According to r2SCAN+U, tetragonal calcium manganese oxide CaMn2O4 [I41/a] has a volume of the conventional unit cell (Z = 4) of 342.2 Å³.
At the PBE+U level, monoclinic magnesium nickel tantalum oxide MgNi2Ta2O8 [C2/c] shows a unit-cell volume (Z = 4) of 586.0 Å³ and a volume per atom of 11.27 Å³.
At the PET-MAD-S 1.6 (machine-learned potential) level, SiGe5N8 [Pm] shows a volume of the unit cell of 167.5 Å³ and a number of formula units Z of 1.
According to DFT (r2SCAN), rhombohedral intermetallic Re2CrMn3 [R-3m] has a unit-cell volume (hexagonal axes, Z = 3) of 213.1 Å³ and a volume per atom of 11.84 Å³.